L12 LuAl3 by r2SCAN meta-GGA => unit cell volume (4 atoms) 71.96 Å³
Mg4PdZn [C2/m] by PET-OMat-S (machine-learned potential) => unit cell volume 223.6 Å³, number of atoms in the cell 12, volume per atom 18.64 Å³
In1 Sb1 Se1 [Pnma] by r2SCAN+rVV10 => unit cell volume 376.4 Å³, number of atoms in the cell 12
β-Sn by DFT (PBE) => unit cell volume 112.8 Å³, number of atoms in the cell 4, volume per atom 28.21 Å³
Mg1 Mn1 Te3 V1 [Pmmn] by r2SCAN meta-GGA => unit cell volume (Z = 4) 591.8 Å³
Ge1 O8 Si1 Sn2 [Pmmm] by MACE-MPA-0+D3(BJ) (machine-learned potential) => unit cell volume 125.9 Å³, number of formula units Z 1
B3 Ca4 O10 Sm1 [Cm] by r2SCAN meta-GGA => unit cell volume (Z = 2) 453.2 Å³
S4 Sn1 Zr1 [P2/m] by PBE+D3(BJ) => unit cell volume (Z = 1) 133.7 Å³
C1 Se6 Sn2 [C222] by r2SCAN meta-GGA => unit cell volume (18 atoms) 608.7 Å³
Cu3 Fe2 Ge1 [P6_3/mmc] by OFR2 => unit cell volume (Z = 2) 146.2 Å³
Co4 Ti5 W1 [P4/mmm] by DFT (PBEsol) => unit cell volume 132.0 Å³, number of formula units Z 1
LuAlP2 [P3m1] by WC => unit cell volume (Z = 1) 97.52 Å³
Al1 In1 S2 Se1 [Cmc2_1] by r2SCAN+rVV10 => unit cell volume 466.8 Å³, number of atoms in the cell 20, volume per atom 23.34 Å³
Bi1 Se4 Tl2 Y1 [P2/m] by r2SCAN meta-GGA => unit cell volume (8 atoms) 237.8 Å³
B3 F1 O4 [Cmc2_1] by r2SCAN meta-GGA => unit cell volume (Z = 4) 401.9 Å³, volume per atom 12.56 Å³
Cs1 F1 H2 Na2 [Immm] by HSE06 hybrid DFT => unit cell volume 227.1 Å³, number of atoms in the cell 12